Computed values

formula	symmetry	method	result
Cd₃GeS₄	R3m	PET-OMAD-S (machine-learned potential)	conventional cell volume (hexagonal axes, 24 atoms) 472.8 Å³; volume per atom 19.70 Å³
VWO₅	I4mm	DFT-LDA	conventional cell volume 225.7 Å³; number of atoms in the cell 14